Simulation summary

[RPA+ on r2SCAN's orbitals] BN (boron nitride), sodium hopping between interstitial positions, hexagonal, 1+ charge state (remark: this method missed its lab check): E_m in the (0 0 1) plane = 0.32 eV
[HSE06 with r2SCAN's spin-orbit shift] 2D heterostructure CaFI/ZrNBr: theoretical E_g(bottom layer) = 2.58 eV, theoretical E_g(top layer) = 5.25 eV